Simulation summary

| formula | space group | method | result |
|---|---|---|---|
| Sr3Au3In8 | C2/m, monoclinic | r²SCAN | convex hull distance ΔE_hull 52 meV atom⁻¹; atomisation energy per atom 3.02 eV per atom; N(E_F) 0.32 per eV per atom; bare Sommerfeld coefficient 10.6 mJ/(mol K²); calculated density 8.24 g cm⁻³; heat of formation with spin-orbit effects included -0.544 eV per atom |
| TiTaO4 | Cmmm, orthorhombic | r²SCAN | convex hull distance ΔE_hull 30 meV atom⁻¹; atomisation energy per atom 7.12 eV per atom; N(E_F) 0.36 per eV per atom; bare Sommerfeld coefficient 5.16 mJ/(mol K²); calculated density 7.22 g cm⁻³; heat of formation with spin-orbit effects included -3.117 eV per atom |
| Y4Ru3Rh | Pmmm, orthorhombic | r²SCAN | convex hull distance ΔE_hull 19 meV atom⁻¹; atomisation energy per atom 5.55 eV per atom; N(E_F) 0.56 per eV per atom; bare Sommerfeld coefficient 10.56 mJ/(mol K²); calculated density 8.07 g cm⁻³ |
| SrAg2In6 | P4/mmm, tetragonal | r²SCAN | convex hull distance ΔE_hull 96 meV atom⁻¹; atomisation energy per atom 2.60 eV per atom; N(E_F) 0.43 per eV per atom; bare Sommerfeld coefficient 9.09 mJ/(mol K²); calculated density 7.13 g cm⁻³ |